First-principles data

We ran r²SCAN on Cu4Si in I4/m and found that its plasma energy ħω_p is 7.5 eV, its rms electron speed at E_F is 0.98 ×10⁶ m/s, its total DOS at the Fermi level (both spins) is 0.26 per eV per atom, its electron–phonon coupling constant λ is 0.27, its electron–phonon transport coupling constant λ_tr is 0.29 and its λ_tr-weighted median phonon energy is 18 meV. When BaZnIn2Sn in I4mm is calculated with r²SCAN, the plasma energy ħω_p along a is 3.8 eV and the ħω_p,c is 2.4 eV. We ran PBEsol + spin-orbit coupling on Ir5Sn7 in I4mm and found that its plasma energy ħω_p is 2.4 eV, its rms electron speed at E_F is 0.29 ×10⁶ m/s, its ħω_ln is 11 meV, its root-mean-square phonon energy ħω_2 weighted by electron–phonon coupling is 14 meV, its λ⟨ω²⟩ is 98 meV² and its phonon energy ħω where cumulative λ(ω) reaches λ/2 is 12 meV. When SrBi3 in Pm-3m is calculated with r²SCAN, the plasma energy ħω_p is 6.6 eV, the rms electron speed at E_F is 1.10 ×10⁶ m/s, the total DOS at the Fermi level (both spins) is 0.44 per eV per atom, the electron–phonon coupling constant λ is 1.38, the electron–phonon transport coupling constant λ_tr is 1.58 and the λ_tr-weighted median phonon energy is 3.8 meV. We ran r²SCAN on Nb2AuSn in I4/mmm and found that its plasma energy ħω_p along a is 5.2 eV and its ħω_p,c is 3.4 eV. When BaCu2Sb2 in P4/nmm is calculated with r²SCAN, the plasma energy ħω_p is 4.5 eV, the rms electron speed at E_F is 0.79 ×10⁶ m/s, the ħω_ln is 10 meV, the root-mean-square phonon energy ħω_2 weighted by electron–phonon coupling is 12 meV, the λ⟨ω²⟩ is 41 meV² and the phonon energy ħω where cumulative λ(ω) reaches λ/2 is 11 meV. We ran r²SCAN on SrNb4O6 in P4/mmm and found that its plasma energy ħω_p is 3.1 eV, its rms electron speed at E_F is 0.47 ×10⁶ m/s, its ħω_ln is 29 meV, its root-mean-square phonon energy ħω_2 weighted by electron–phonon coupling is 37 meV, its λ⟨ω²⟩ is 480 meV² and its phonon energy ħω where cumulative λ(ω) reaches λ/2 is 28 meV.